| Formula | Space group | Case | Functional | Result | expt. |
|---|---|---|---|---|---|
| LaFeBr | P-3m1 | - | r2SCAN+rVV10 | ρ_calc 5.58 g cm⁻³; ΔE vs. competing phases 182 meV/atom; energy of cohesion 4.43 eV atom⁻¹; D(EF) 0.58 per eV per atom | - |
| TiNbC₂ | #123 | - | GGA-PBEsol | average volume per atom 10 Å³ per atom | - |
| Y₂ON | #141 | - | r2SCAN with the coupling to phonons | r2SCAN Sommerfeld coefficient 3.20 mJ/(mol K²) | - |
| K4Ti2Ta2O11 | R-3m | - | r²SCAN | ρ_calc 4.77 g cm⁻³; ΔE vs. competing phases 45 meV/atom; energy of cohesion 6.03 eV atom⁻¹ | - |
| vanadium(II) bromide | #149 | - | r2SCAN+U | ρ_calc 4.52 g cm⁻³; ΔE vs. competing phases 72 meV/atom | VBr2 (P-3m1): density = 4.58 g/cm³ (298 K) |
| Nb₂TcOs | #225 | - | phonons alone in r2SCAN, at 300 K | electron MFP at 300 K 3.7 nm | - |
| VZr₂N₃ | #139 | in the unit cell of HfZr₂N₃ | r²SCAN | density of states within about 0.2 eV of the Fermi energy 0.367 states/eV per atom; DOS spin polarization near EF 41.10 %; largest atomic spin magnetic moment 2.148 μB | - |
| TaO2F | P4/mmm | - | HSE06, of the electrons alone, at long wavelengths | Δn 0.527; index of refraction 1.960 | - |
| Lu2Ni6Zn11 | R-3m | no spin | r²SCAN | ΔHf -0.3 eV atom⁻¹ | - |
| ordered Mg₀.₅Cd₀.₅F₂ | #88 | - | r²SCAN | average volume per atom 12 Å³ per atom | - |
| AgPdSn2 | P-3m1 | - | GGA-PBEsol | ρ_calc 8.936 g cm⁻³; average nearest-neighbor distance 2.738 Å; unit-cell parameter a 4.168 Å; unit-cell edge length c 5.578 Å; average distance from the Pd site to its 8 nearest neighbors 2.738 Å | - |
| ScRhAl | #62 | - | r²SCAN | incompressibility 129 GPa | - |
| CaCrN2 | I-42d | - | r²SCAN | ρ_calc 3.81 g cm⁻³; ΔE vs. competing phases 165 meV/atom; energy of cohesion 4.70 eV atom⁻¹ | - |
| Ni2Ga3Bi2 | R-3m | - | GGA-PBE | net magnetization 0.0 μB/atom | - |
| Ca₁₃Mg₈Te₇O₄₂ | #8 | - | r²SCAN | ΔHf -2.5 eV atom⁻¹ | - |
| CaCu2P2 | I4/mmm | - | r²SCAN | planar-surface αs 58 %; LSPR quality factor −ε′/ε″ (λ = 633 nm) 0.00; reflectivity at 633 nm 44 %; visible light transmittance of a film 10 nm thick 32 %; difference in %R between polarizations (λ = 633 nm) 28 points; intermediate principal plasma energy normalized to the largest 0.93 | - |